r2SCAN meta-GGA gives La₃RhZn₃Ge₂ in P6̄2m, no. 189 a unit cell volume of 197.0 Å³, a number of formula units Z of 1 and a volume per atom of 21.88 Å³. r²SCAN+U gives Rb2VF4 in I4/mmm a unit cell volume of 241.2 Å³, a number of formula units Z of 2 and a volume per atom of 17.23 Å³. SevenNet-0 (machine-learned potential) predicts that ZrPdNiGa in F-43m has a unit cell volume of 251.2 Å³ and a number of formula units Z of 4. AM05 gives TiVCSi in P3̄m1, no. 164 a unit cell volume of 94.03 Å³ and a number of atoms in the cell of 8. r²SCAN+rVV10 predicts that Zr6InGa2N3 in C2/m has a unit cell volume of 394.4 Å³ and a number of atoms in the cell of 24. HSE12s predicts that Ti₄RuAlC₂ in P6̄m2, no. 187 has a unit cell volume (8 atoms) of 103.7 Å³. DFT (PBEsol) predicts that La₂InCd in P4/mmm, no. 123 has a unit cell volume (4 atoms) of 116.7 Å³. LAK gives RbInS₂ in C2/c, no. 15 a unit cell volume (64 atoms) of 1952 Å³ and a volume per atom of 30.50 Å³.